First-principles data

In2Ir2NiZnZr3 (space group Amm2, No. 38) by DFT (r2SCAN) → mean atomic volume 18 Å3/atom
HgV4Te8 (space group F-43m) by r2SCAN+rVV10 → tellurium 5p occupation number per atom 4.4, occupied Te 5p band centre relative to EF -3.02 eV
Cl8HfLi2Sr (space group P-1, No. 2) by r2SCAN+rVV10 → Bader volume averaged over Li sites 3.7 Å³, Bader volume averaged over Sr sites 19.4 Å³, Bader volume averaged over Hf sites 11.4 Å³, Bader volume averaged over Cl sites 33.7 Å³
N5NaTa3 (space group Cmcm, No. 63), hole-type charge carriers by HSE06+SOC → thermoelectric power (TEP) at 600 K with doping of 1e+18 per cubic centimetre 8 μV/K, thermoelectric power (TEP) at 600 K with doping of 1e+19 per cubic centimetre 8 μV/K, thermoelectric power (TEP) at 600 K with doping of 1e+20 per cubic centimetre 7 μV/K, thermoelectric power (TEP) at 600 K with doping of 1e+21 per cubic centimetre 1 μV/K
CuPS3Tl (space group P2_1/c, No. 14) by r2SCAN shifted to the HSE06 gap → optical absorption edge at 1 μm⁻¹ (direct transitions only) 3.23 eV, computed absorption onset relative to the band gap 0.19 eV, optical absorption edge at 10 μm⁻¹ (direct transitions only) 3.56 eV, direct contribution to the absorption coefficient at 589 nm 0.00 per μm, ideal solar cell efficiency for a 0.5 μm thick absorber with direct absorption only 2.5 %
AgAu7 (space group Fm-3m, No. 225) by DFT (r2SCAN) → Ag-site Vzz 0.00 ×10²¹ V/m²
SrZr0.75Sn0.25O3/BiScO3 on BiScO3(001) by a dielectric-dependent hybrid+SOC (remark: this method failed a lab check: barrier for electrons) → conduction band lineup (BiScO3 measured from SrZr0.75Sn0.25O3) -1.523 eV
BrCdCs2I3 (space group Immm, No. 71) by r2SCAN+rVV10 → effective mass of holes in the b direction 1.4 m₀, c-axis hole effective mass 4.8 m₀, mh* (∥ a) 23 m₀
Ga2SSi (space group I-42d, No. 122), Cu_Ga center by r2SCAN, against HSE06's band edges → acceptor CTL w.r.t. VBM 0.98 eV, deepest defect level measured from the nearest band edge 0.98 eV
P2PdRhSr (space group I-4m2, No. 119) by DFT (r2SCAN) → Bader volume averaged over Sr sites 16.1 Å³, Bader volume averaged over Rh sites 17.6 Å³, Bader volume averaged over Pd sites 17.0 Å³, Bader volume averaged over P sites 17.2 Å³
TiZn3Zr5 (space group P6_3/mcm, No. 193) by DFT (r2SCAN) → Bader volume averaged over Zr sites 18.4 Å³, Bader volume averaged over Ti sites 16.2 Å³, Bader volume averaged over Zn sites 22.6 Å³
Na3Ni5O10 (space group P-1) by r2SCAN+U → asymptotic Curie temperature -11 K
Mg3Zr4 (space group P6_3/m, No. 176) by DFT (r2SCAN) → number of interstitial electrons per formula unit 0.02
SrCoPdAl5 (space group Imm2) by DFT (r2SCAN) → ρλ figure of merit along the worst transport axis 20.3 ×10⁻¹⁶ Ω m²
Mg4Se5TeZn2 (space group P3m1, No. 156) by DFT (PBEsol) → effective mass of electrons 0.15 m₀
zinc antimonate (space group P4_2/mnm, No. 136), N_O center, site 4f at 0.31 0.31 0 by r2SCAN with HSE06 band edges → (-/0) thermodynamic transition level above the valence band edge 2.47 eV, (-/0) thermodynamic transition level below the conduction band edge 0.30 eV